compound & theory & result \\
\hline
C2221 Y3TaO7(010) on Fm-3m MnS(100) & r2SCAN+rVV10 with HSE06 band edges & valence band offset (Y$_{3}$TaO$_{7}$ relative to MnS) -1.45 eV; conduction band offset (Y$_{3}$TaO$_{7}$ relative to MnS) 0.79 eV \\
F-43m YNiSb(100)/F-43m SiC(100) heterojunction, coincidence cell 2 & r2SCAN+rVV10 with HSE06 band edges & valence band offset (YNiSb relative to SiC) 1.76 eV; conduction band offset (YNiSb relative to SiC) -0.0645 eV \\